Simulation summary

We ran r2SCAN+rVV10 on a Pt(001)/CaTiO3(100) stack (remark: this method failed a lab check: a work of adhesion's change between two substrates) and found that its W_sep is 1.21 J/m^2, its adhesion energy W_ad (capped at twice the metal's surface energy) is 1.21 J/m^2 and its θ_c is 121 degrees.
We ran DFT (r2SCAN) on BaPd3Sb5 (space group P6/mmm, No. 191) and found that its net magnetization is 0.0 μB/atom.